Simulation summary

formula & symmetry & functional & lightness in the CIE L*a*b* color space & CIELAB red-green coordinate a* & CIE b* & colour coordinate C* (CIELAB) \\
\hline
CaMgGa & Pmmn & DFT-r2SCAN & 87 & -4 & 10 & 11 \\
A15 Mo$_{3}$Pt & Pm$\bar{3}$n & DFT-r2SCAN & 87 & -1 & 2 & 2 \\
LaY$_{2}$Sb$_{3}$ & Immm & r²SCAN+rVV10 & 68 & 0.00 & 1 & 1 \\
Ca3Rh2Zn3 & Cmcm & DFT-r2SCAN & 79 & -1 & 1 & 2 \\
ScHf4Rh5 & P4/mmm & DFT-r2SCAN & 66 & 15 & 6 & 16 \\
Mg$_{2}$CuGe$_{2}$ & C2/m & DFT-r2SCAN & 78 & 0.00 & -7 & 7 \\
La3FeSn & Pm-3m & DFT-r2SCAN & 77 & 0.00 & 1 & 1 \\
Tl$_{3}$SbO$_{7}$ & Cmcm & DFT-r2SCAN & 52 & -1 & 1 & 2 \\
LaRh$_{3}$In$_{2}$ & P6/mmm & DFT-r2SCAN & 79 & -5 & 5 & 7 \\
TaVWMo$_{3}$ & P2$_{1}$/m & DFT-r2SCAN & 81 & 1 & 0.00 & 1 \\
SrMg$_{3}$Si$_{3}$ & Cmcm & DFT-r2SCAN & 71 & 3 & -11 & 11 \\
Y$_{3}$Ag$_{4}$In$_{2}$ & C2/m & DFT-r2SCAN & 77 & 2 & 15 & 15 \\
Ca2RuSn3 & P63/mmc & DFT-r2SCAN & 81 & 0.00 & 3 & 3 \\
Ca$_{4}$Zn$_{2}$In & R$\bar{3}$m & DFT-r2SCAN & 81 & 0.00 & 7 & 7 \\
D023 hafnium trialuminide & - & DFT-r2SCAN & 81 & 1 & 2 & 2 \\
Hf5Rh6Au & Immm & DFT-r2SCAN & 71 & 3 & 0.00 & 3 \\